| Formula | Space group | System | Method | Calculated energy gap [eV] |
|---|---|---|---|---|
| Mg₃Y₃Au₂Cu intermetallic | P-62m | (11-20) biaxial strain, ε = -2.4% | DFT-r2SCAN | 0.00 |
| AlSiTe | C2/m | - | DFT (LDA) | 0.67 |